First-principles data

[DFT-r2SCAN] RaAlSiH (space group P3m1): volume of the unit cell = 90.12 Å³, number of atoms in the cell = 4
[PET-OMAD-S (machine-learned potential)] AgF₃ (space group R-3c): volume of the unit cell (hexagonal axes, 24 atoms) = 381.2 Å³, volume per atom = 15.88 Å³
[DFT-r2SCAN] SbRh₃ (space group Pm-3m): volume of the unit cell = 60.51 Å³, number of formula units Z = 1, volume per atom = 15.13 Å³
[DFT-PBEsol] cubic AuCaBi: volume of the unit cell = 321.3 Å³, number of atoms in the cell = 12
[r²SCAN+rVV10] As₂Se₃ (space group R-3m): volume of the unit cell (hexagonal axes) = 346.4 Å³, number of atoms in the cell = 15
[DFT-r2SCAN] Ca₃Rh₅In (space group P-3m1): volume of the unit cell (18 atoms) = 333.9 Å³, volume per atom = 18.55 Å³
[DFT-r2SCAN] Pb3SSe2 (space group Immm): volume of the unit cell (Z = 2) = 342.3 Å³, volume per atom = 28.53 Å³
[HISS] ZrTiNi6 (space group Cmmm): volume of the unit cell = 191.6 Å³, number of atoms in the cell = 16
[r²SCAN+rVV10] rhombohedral K₂Sn₂O₃: volume of the unit cell (hexagonal axes) = 435.5 Å³, number of formula units Z = 3
[DFT-HSE06] NiAs-type MgTe (space group P63/mmc): volume of the unit cell (Z = 2) = 109.7 Å³
[DFT-r2SCAN] Ga₂AlAs₃ (space group F222): volume of the unit cell (Z = 4) = 447.4 Å³
[DFT-r2SCAN] ordered AlP₀.₄As₀.₆ (space group Imm2): volume of the unit cell = 437.4 Å³, number of atoms in the cell = 20, volume per atom = 21.87 Å³
[DFT-r2SCAN] RhSn (space group R-3m): volume of the unit cell (hexagonal axes, Z = 3) = 107.3 Å³, volume per atom = 17.88 Å³
[SevenNet-l3i5 (machine-learned potential)] Cu2CdSnTe4 (space group Ama2): volume of the unit cell = 990.8 Å³, number of atoms in the cell = 32
[DFT-r2SCAN] ZrNi₆Si₄ (space group P-6m2): volume of the unit cell (Z = 1) = 132.3 Å³, volume per atom = 12.03 Å³
[SOGGA] ordered Hg₀.₂Zn₀.₈S₀.₂Te₀.₈ (space group R3m): volume of the unit cell (hexagonal axes, 30 atoms) = 810.7 Å³